Simulation summary

Within r2SCAN-L, the Zn-Pd-Ga-Al compound Zn4Pd2GaAl (P-6m2) (remark: doubtful: it includes the strain energy of another functional's geometry) is found to have an E_form of -0.3 eV per atom. Within r2SCAN+D3(BJ), KInSe2 (P-3m1) is found to have a static dielectric constant κ of 13. CuInTiS3 (P21/m) was studied in DFT (r2SCAN), where its average electron effective mass equals 1.10 m_0. Cd incorporated on the Ag sublattice in gold silver fluoride AuAgF5 (C2/c) (1 out of 4) was studied in HSE06+D3(BJ), where its calculated highest occupied to lowest unoccupied eigenvalue gap equals 2.294 eV, its total magnetization of the cell equals 1 μ_B and its maximum site-projected spin moment equals 0.628 μ_B. Within DFT (r2SCAN), Nb3Te4 on ZnS(001) is found to have a specific interfacial energy of 0.79 J/m^2. Within DFT (r2SCAN), KFeCrS3 (P21/m) is found to have a free-carrier plasma frequency of 0.43 eV, an rms Fermi velocity ⟨v_F²⟩^(1/2) of 1.04 ×10⁵ m/s, a ρ0 × λ of 310 ×10⁻¹⁶ Ω m², a smallest principal plasma frequency of 0.26 eV, a highest plasma frequency ωp in any direction of 0.59 eV and a ρλ product along the best axis of 185 ×10⁻¹⁶ Ω m². Within r2SCAN+U, Na2SrMnV2O8 (P2_1/c) is found to have an elastic modulus c11 of 130 GPa, an elastic modulus c12 of 40.3 GPa, an elastic modulus c13 of 45.0 GPa, an elastic modulus c22 of 103 GPa, an elastic modulus c23 of 54.4 GPa and an elastic modulus c33 of 148 GPa. Within hybrid DFT (HSE06), MoOBr2 (C2/m) (+3.6% biaxial strain in the (100) plane) is found to have an average DOS within approximately ±0.2 eV of the Fermi level of 0.173 states/eV per atom.